Calculated properties

| Compound | Space group | System | Functional | Remark | Theoretical band gap Eg [eV] | experimental value |
|---|---|---|---|---|---|---|
| Pm2Br5 | P21/m | - | HSE06 | 4f levels left out | 0.92 | - |
| BaTm2Te4 | Pnma | - | HSE06 | 4f levels left out | 1.34 | - |
| CsRbVS3 | C2/m | - | HSE06 | - | 2.02 | - |
| low quartz (silica) | - | - | HSE06 | - | 7.78 | band gap 9.0 eV (quartz, approximate) |
| K2AuCuSe2 | C2/m | - | DSH | - | 3.31 | - |
| CdSb2 | I41/amd | - | r2SCAN+rVV10 | - | 0.00 | - |
| YNaO2 | C2/m | - | HSE06 | - | 5.93 | - |
| Pb2Ac2O7 | Fd-3m | - | HSE06 | - | 1.77 | - |
| BaSrLaRuO6 | R3 | - | r2SCAN+rVV10 | not the ground state | 1.05 | - |
| PbGeTeO6 | P312 | (11-20) surface, 10.2 Å film | HISS+SOC | - | 4.61 | - |
| CeInSn2Br8 | P2/m | - | HSE06 | - | 2.53 | - |
| MoCo2NiSi5 | Cm | +0.5% uniaxial strain along [001] | r2SCAN | - | 0.00 | - |
| Ba3CaSn2O9 | P-3m1 | ε_biax = -3% in the (10-10) plane | MS2 | - | 0.00 | - |
| Fe2NiCu | P4mm | - | r2SCAN | - | 0.00 | - |
| L21 ScPd2In | - | - | HSE06 | - | 0.00 | - |
| Hg2Cd3SSe4 | R3m | - | SCAN+rVV10 | - | 0.00 | - |
| ZnS0.923O0.077 | F-43m | random solid solution | HSE06 | - | 2.92 | - |
| glaserite-type Na3Fe(PO4)2 | - | - | HSE06 | - | 3.84 | - |
| LiAc2TaS6 | R-3 | - | r2SCAN | - | 1.21 | - |
| K2OsO2Cl4 | I4/mmm | - | HSE06 | - | 3.34 | - |
| La4Ga3FeO12 | P-1 | - | B1WC | - | 2.71 | - |
| Be3HgS4 | P-43m | - | SCAN0 | - | 4.36 | - |
| YSH | P63/mmc | - | SCAN0 | - | 3.91 | - |
| C6H12O2 | P-1 | - | r2SCAN+rVV10 | - | 5.74 | - |
| Rh5Cu2GaB2 | P4/mbm | - | r2SCAN | - | 0.00 | - |
| InUI6 | C2/m | - | HSE06 | - | 0.16 | - |
| TaRu5Si4 | - | thin film exposing the (101) face, roughly 9 angstroms thick, using the ordered phase's crystallographic axes | HSE06 | - | 0.00 | - |
| GaAlAsSb | R3m | - | OFR2 | - | 0.00 | - |
| yttrium oxyiodide (YOI) | R-3m | ε_biax = +2.4% in the (0001) plane | HSE06+D3(BJ) | - | 3.46 | - |
| Pb2Cd2SSe3 | Cm | at a pressure of 1.5 GPa | sX-LDA | - | 0.83 | - |
| Ti3Mo3AgCu | R3 | - | HSE06 | - | 0.00 | - |
| AgNCO | P21/m | at a pressure of 4.5 GPa | HSE06+D3 | - | 4.57 | - |